crystal  space group  method  result
MgAg₄Sn  F-43m, cubic  PET-OMat-S (machine-learned potential)  unit cell volume (24 atoms) 484.9 Å³; volume per atom 20.20 Å³
AgAuSb  P4/nmm, tetragonal  HSE06  unit cell volume (6 atoms) 128.4 Å³
niobium monosulfide  P-6m2, hexagonal  PBEsol  unit cell volume 30.34 Å³; number of atoms in the cell 2; volume per atom 15.17 Å³
Pb₃ZrTi₂O₉  Pmm2, orthorhombic  WC  unit cell volume (15 atoms) 198.7 Å³